Computed values

## K2CdBr2Cl2 (C2/m)
r2SCAN meta-GGA results
remark: without LO-TO splitting
highest zone-center phonon frequency: 235 cm-1